First-principles data

CaO6RuZn3 [No. 167] by GGA-PBEsol (remark: doubtful: the cell and its end members may not have kept one structure) => energy of mixing from Ca4RuO6 and Zn4RuO6 in the R-3c structure 64.67 meV/atom